DFT results

At the r2SCAN meta-GGA level, Sc3La13 [Amm2, No. 38] shows an energy above hull of 53 meV/atom, a cohesive energy of 3.90 eV/atom, a states at Fermi level of 1.36 per eV per atom, an unenhanced Sommerfeld coefficient of 51.2 mJ/(mol K²) and a density of 5.63 g/cm³. According to PBEsol+DMFT, Ru2Bi3ScO9 [C2/m, No. 12] (at 10 GPa) has an electronic heat capacity coefficient γ of 43.44 mJ/(mol K²). At the PBEsol+DMFT level, Bi2FeO6 [Pnnm, No. 58] (at 20 GPa) shows an electronic heat capacity coefficient γ of 14.679 mJ/(mol K²). According to r2SCAN+rVV10, AuBa2As2 [C2/m, No. 12] has an energy above hull of 54 meV/atom, a cohesive energy of 3.99 eV/atom, a states at Fermi level of 0.04 per eV per atom, an unenhanced Sommerfeld coefficient of 0.50 mJ/(mol K²), a density of 7.02 g/cm³ and a formation energy with spin-orbit coupling of -1.118 eV/atom. At the r2SCAN+rVV10 level, Rh2LaBaSb2 [P-3m1, No. 164] shows an energy above hull of 95 meV/atom, a cohesive energy of 4.87 eV/atom, a states at Fermi level of 0.76 per eV per atom, an unenhanced Sommerfeld coefficient of 10.80 mJ/(mol K²), a density of 7.49 g/cm³ and a formation energy with spin-orbit coupling of -0.925 eV/atom. At the r2SCAN+rVV10, quasi-harmonic to first order, at constant pressure, with the electrons' part, if any level, ordered Zr0.5Ti0.5Te2 [P2/m, No. 10] shows a heat capacity at constant pressure at 300 K by r2SCAN of 74.1 J/(mol K). According to PBEsol+DMFT, CoZn2Nb [P4/mmm, No. 123] has an electronic heat capacity coefficient γ of 10.188 mJ/(mol K²). At the r2SCAN meta-GGA level, ZnIr2Rh [C2/m, No. 12] shows an energy above hull of 83 meV/atom, a cohesive energy of 5.43 eV/atom, a states at Fermi level of 0.91 per eV per atom, an unenhanced Sommerfeld coefficient of 8.56 mJ/(mol K²), a density of 16.51 g/cm³ and a formation energy with spin-orbit coupling of -0.142 eV/atom. At the r2SCAN+U level, FrNiC2O6 [R-3, No. 148] shows an energy above hull of 48 meV/atom, a states at Fermi level of 0.20 per eV per atom, an unenhanced Sommerfeld coefficient of 4.7 mJ/(mol K²), a density of 4.64 g/cm³ and a formation energy with spin-orbit coupling of -1.496 eV/atom. According to r2SCAN meta-GGA, Li2CrPaSe4 [P2/m] has an energy above hull of 36 meV/atom, a cohesive energy of 4.21 eV/atom, a states at Fermi level of 0.26 per eV per atom, an unenhanced Sommerfeld coefficient of 4.96 mJ/(mol K²), a density of 5.85 g/cm³ and a formation energy with spin-orbit coupling of -1.325 eV/atom. According to r2SCAN meta-GGA, Mg11Rh4In9 [Cmmm] has an energy above hull of 34 meV/atom, a cohesive energy of 2.89 eV/atom, a states at Fermi level of 0.38 per eV per atom, an unenhanced Sommerfeld coefficient of 21.4 mJ/(mol K²) and a density of 5.94 g/cm³. At the r2SCAN+rVV10, harmonic level, RhSm2Ca5 [R-3m, No. 166] shows a ratio of the lowest phonon gap's upper edge to its lower (1 if there is no gap) by r2SCAN of 1, a zero-point energy by r2SCAN of 19.8 meV per atom and a vibrational entropy at 298 K by r2SCAN of 351.2 J/(mol K).